Computed values

Task: estimate the DFT-r2SCAN result for IrLu2Os [Fm-3m].
Answer: total magnetic moment per atom 0.0 μ_B/atom

Task: estimate the r2SCAN+U+rVV10 result for antifluorite rubidium monoxide [Fm-3m].
Answer: mass per unit volume 4.14 g/cm3
In the lab, it shows a density of 4 g/cm³ (cubic, 298 K).

Q: What does DFT-r2SCAN give for zinc telluride [P6422]?
A: The total magnetic moment per atom is 0.0 μ_B/atom.

Q: What does PET-OMAD-S (machine-learned potential) give for O8TiZr3 [C222]?
A: The bulk modulus B is 180 GPa.

Task: estimate the r2SCAN+rVV10 result for GdNiGa4 [Cmcm].
Answer: calculated VBM–CBM gap 0.0 eV

Q: What does r2SCAN+rVV10 give for bismuth(III) oxide [C2/c]?
A: The formation energy from the elements is -1.3 eV per atom.
As measured, Bi2O3 (P21/c) has a formation enthalpy of -573.9 kJ/mol.

Q: What does RPBE give for NiAl2 [P-3m1]?
A: The volume is 14 Å3/atom.

Task: estimate the r2SCAN+rVV10 result for Rb2TeSe4 [C2/m].
Answer: total (electronic + ionic) dielectric constant 14